DFT results

Calculations on SnSe2 on WTe2 with HSE06 with r2SCAN's spin-orbit shift (remark: unreliable, as it has next to no gap) yield a theoretical band gap of the bottom layer of 1.139 eV and a theoretical band gap of the top layer of 1.452 eV.

Calculations on LaOI/WSi2N4 bilayer with HSE06 with r2SCAN's spin-orbit shift yield a theoretical band gap of the bottom layer of 2.73 eV and a theoretical band gap of the top layer of 4.50 eV.